1. titanium niobium nitride TiNbN$_{2}$ (P4/mmm): r2SCAN NN Nb–N separation 2.16 angstrom, NN Ti–N separation 2.16 angstrom